Simulation summary

Task: estimate the r²SCAN+U result for BaSr3Co4O12 (P1).
Answer: K/G 2.05, longitudinal sound velocity 5.14 km/s, transverse speed of sound 2.79 km/s, Debye velocity 3.12 km/s, Debye temp. 399 K and amorphous limit of the lattice thermal conductivity 1.1 W/m·K

Task: estimate the r²SCAN result for NbIrCuAl (F-43m).
Answer: K/G 5.49, longitudinal sound velocity 4.99 km/s, transverse speed of sound 1.91 km/s, Debye velocity 2.16 km/s, Debye temp. 264 K and amorphous limit of the lattice thermal conductivity 0.82 W/m·K